Compound	Symmetry	Theory	Result
ordered WSe₁.₅S₀.₅	P6̄m2, no. 187	r2SCAN+rVV10	occupation n_5d per W atom 5.0; tungsten 5d band centre (filled states only, valence band top at zero) -3.38 eV; occupation n_4p per Se atom 4.2; selenium 4p band centre (filled states only, valence band top at zero) -3.70 eV; occupation n_3p per S atom 4.3; sulfur 3p band centre (filled states only, valence band top at zero) -4.43 eV
Y₂Ag₃Zn	Pmm2, no. 25	DFT-r2SCAN	occupation n_4d per Y atom 2.2; yttrium 4d band centre (filled states only, Fermi level at zero) -2.03 eV; occupation n_4d per Ag atom 9.8; silver 4d band centre (filled states only, Fermi level at zero) -5.17 eV; occupation n_3d per Zn atom 10; zinc 3d band centre (filled states only, Fermi level at zero) -7.32 eV
Sc2ZrRh5B2	P4/mbm	DFT-r2SCAN	occupation n_3d per Sc atom 1.7; scandium 3d band centre (filled states only, Fermi level at zero) -2.75 eV; occupation n_4d per Zr atom 2.9; zirconium 4d band centre (filled states only, Fermi level at zero) -3.05 eV; occupation n_4d per Rh atom 8.2; rhodium 4d band centre (filled states only, Fermi level at zero) -3.34 eV
VPd15In4	P4/mmm	DFT-r2SCAN	occupation n_3d per V atom 3.6; vanadium 3d band centre (filled states only, Fermi level at zero) -2.16 eV; occupation n_4d per Pd atom 9.3; palladium 4d band centre (filled states only, Fermi level at zero) -2.62 eV; occupation n_5s per In atom 1.1; indium 5s band centre (filled states only, Fermi level at zero) -5.92 eV